- CuCo₂Sn₂ (space group #51): PBEsol+DMFT Sommerfeld constant 13.755 mJ/(mol K²)